{"formula": "Ta₄CuAg₂", "sg": "Cmmm", "xc": "DFT-r2SCAN", "unit-cell volume (14 atoms) [Å³]": 234.1}
{"formula": "Co2AlGa", "sg": "Fm-3m", "xc": "DFT-PBEsol", "volume of the unit cell [Å³]": 181.3, "number of atoms in the cell": 16, "volume per atom [Å³]": 11.33}
{"formula": "Sr₃CaS₂O₂", "sg": "Cmmm", "xc": "DFT-PBEsol", "unit-cell volume (16 atoms) [Å³]": 344.2}
{"formula": "TaN", "sg": "P6₃mc", "xc": "DFT (LDA)", "unit-cell volume (4 atoms) [Å³]": 50.17}